First-principles data

Task: estimate the r2SCAN result for FLa2NTe (I-4m2, no. 119).
Answer: 5s orbital population per Te atom (occupied states) 1.7, normalized first moment of the occupied Te 5s projected density of states about the VBM -9.98 eV, 5p orbital population per Te atom (occupied states) 4.7, normalized first moment of the occupied Te 5p projected density of states about the VBM -1.57 eV, 2p orbital population per F atom (occupied states) 5.3 and normalized first moment of the occupied F 2p projected density of states about the VBM -6.96 eV

Task: estimate the r2SCAN result for WIr2Pt (Ama2).
Answer: 5d orbital population per W atom (occupied states) 4.8, DOS-weighted average of E − EF over occupied W 5d states -4.11 eV, 5d orbital population per Ir atom (occupied states) 7.9, DOS-weighted average of E − EF over occupied Ir 5d states -4.09 eV, 5d orbital population per Pt atom (occupied states) 8.8 and DOS-weighted average of E − EF over occupied Pt 5d states -4.77 eV